First-principles data

CuAlTeS [I2_12_12_1]; r2SCAN; single-crystal elastic constant C44: 41.8 GPa; single-crystal elastic constant C55: 39.9 GPa; single-crystal elastic constant C66: 43.5 GPa
anti-Ruddlesden-Popper Ba4Sb2O [I4/mmm], electron carriers; r²SCAN + spin-orbit coupling (remark: The undoped crystal's own electrons and holes change the coefficient by 10 μV/K or more up to 10¹⁸ per cm³ at 900 K, and the second set's often at heavier doping and lower temperature too. Those values hang on the gap, and on giving electrons and holes the same relaxation time. r2SCAN usually makes a gap too narrow. HSE06 gives these bands a gap of 0.95 eV); Seebeck coefficient at 600 K and a carrier concentration of 1e+18 cm⁻³: -427 uV/K; Seebeck coefficient at 600 K and a carrier concentration of 1e+19 cm⁻³: -236 uV/K; Seebeck coefficient at 600 K and a carrier concentration of 1e+20 cm⁻³: -88 uV/K
VIrSn [F-43m]; r2SCAN; static dielectric constant: 44.1
Fe3CoPt2 [P2/m], -2.4% biaxial strain in the (010) plane; PBEsol+DMFT; calculated band gap: 0.00 eV
YPt3Ga2 [P6/mmm]; r2SCAN; atomic volume: 17.6 Å³ per atom
MgZnCdHgSe4 [I-4]; HSE06; unit cell dimension a: 5.997 angstrom; length of lattice vector c: 11.96 angstrom; theoretical density: 5.548 g/cm3; average nearest-neighbor distance: 2.540 angstrom
Sr2Rh4AgSb3 [P-4m2]; r2SCAN; E_f: -0.66 eV/atom
Na2CuAs [Cmcm]; r²SCAN+rVV10; E_f: -0.45 eV/atom
CeRuSn [C2/m]; r2SCAN; reflectance dip wavelength: 420 nm; reflectivity at the dip: 43 %
RuBiPb [Fdd2]; r²SCAN+rVV10+SOC (remark: doubtful: the cell and its end members may not have kept one structure); mixing enthalpy with respect to Pnnm RuBi2 and Pnnm RuPb2: 55.19 meV per atom
TaNi2Se2S [P2_1/m]; r²SCAN+rVV10; bulk modulus: 46 GPa
ordered Mg0.4Cd0.6S0.6Se0.4 [R3m], +1.5% equibiaxial strain in (0001); PET-MAD-S 1.6+D3(BJ) (machine-learned potential); lowest zone-center optical phonon frequency (negative if imaginary): 28.83 cm^-1
AuSn contact to GaN(000-1); r²SCAN with HSE06 band edges (remark: this method failed its lab check); n-type Schottky barrier: 1.30 eV; p-type Schottky barrier: 1.86 eV
NaInSn [P63mc]; HSE06; calculated E_g^SOC: 0.00 eV
trisodium arsenide [P6_3/mmc], As-site N (N_As), in the growth environment that most promotes this defect; r²SCAN with HSE06 band edges (remark: further charges may be stable); defect formation energy of the +1 charge state for E_F at the valence band edge: 2.02 eV; defect formation energy of the 0 charge state for E_F at the valence band edge: 2.29 eV
WO(P2O7) [C2/m], W-site Sb (Sb_W); r²SCAN+rVV10 with HSE06 band edges; ZPL position for hole capture by a center of charge -1: 2.40 eV; relaxation energy E_rel (hole capture, initial charge -1): 1.17 eV; average phonon energy for hole capture in charge state -1: 71 meV; Huang–Rhys factor (lower bound) for hole capture in the -1 charge state: 16.5; classical barrier height E_b for nonradiative h⁺ capture at q = -1: 0.33 eV; peak photon energy emitted if hole capture by the -1 charge state is radiative: 1.23 eV
Ba2DySbO6 [Fm-3m], O-site N (N_O); r²SCAN with HSE06 band edges; full width at half maximum of the emission band at 300 K for electron capture at charge 0: 0.63 eV
TaNiB2 [Pnma]; r2SCAN; bulk resistivity times mean free path along the axis where the product is largest: 50.6 ×10⁻¹⁶ Ω m²
CoNi3Si4 [P2_1/m], dilute S dopant; r2SCAN (remark: it replaces Si; with a chemical potential of -0.31 eV for the replaced atom); solution enthalpy referenced to the pure solute element: 0.44 eV
TiVGaN [P-3m1]; r2SCAN; bulk modulus: 182 GPa
C6H4N2Se [P21/c]; r²SCAN+rVV10; selenium 4p occupation number per atom: 3.7; selenium 4p band centre (filled states only, valence band top at zero): -2.79 eV
Mg3Zn8Sn [P3m1]; r2SCAN; elastic shear modulus: 23.2 GPa; tensile modulus: 62.9 GPa; Poisson's ratio (μ): 0.36; theoretical density: 5.93 g/cm3; bulk modulus of elasticity: 72.4 GPa; universal anisotropic index: 0.22
KTlPuBr6 [P-31c]; r²SCAN+rVV10; effective mass of electrons: 32.00 m_0
Ta3AlC2 MAX phase, 300 K; r2SCAN; cubic-to-harmonic force ratio in percent at classical thermal displacements: 12; percent 4-phonon contribution to τ⁻¹ of heat-carrying phonons: 8; wave-like tunneling share of κ_L in percent: 0.00